First-principles data

[rVV10] SnZnSSe (P3m1), sheet, 2-layer stack (remark: doubtful): surface EA = 4.17 eV
[r2SCAN] BeB12C2(10-14) surface (R-3m), 3 B termination above 3 B and C and, on the other side, Be termination above 3 B: mean direction-averaged surface stress (tensile positive) = 0.2 N/m